First-principles data

F₆PbTh (P6̄m2) by r²SCAN -> cell volume V (Z = 1) 113.6 Å³
Ag₂LaSn₂ (I4/mmm) by GGA-PBEsol -> unit cell volume (Z = 2) 238.0 Å³